Calculated properties

Compound  Space group  Functional  Result
orthorhombic Mn2Zn  Cmcm  r2SCAN  mean Bader charge (Mn) 0.23 e; mean Bader charge (Zn) -0.46 e
monoclinic Nb2Co3Pt2  C2/m  r2SCAN  mean Bader charge (Nb) 1.35 e; mean Bader charge (Co) -0.20 e; mean Bader charge (Pt) -1.05 e
hexagonal Zr4InAsN2  P-6m2  r2SCAN  mean Bader charge (Zr) 1.61 e; mean Bader charge (In) -1.00 e; mean Bader charge (As) -1.48 e; mean Bader charge (N) -1.98 e
hexagonal HoAgSn  P63mc  r2SCAN  mean Bader charge (Ho) 1.56 e; mean Bader charge (Ag) -0.78 e; mean Bader charge (Sn) -0.78 e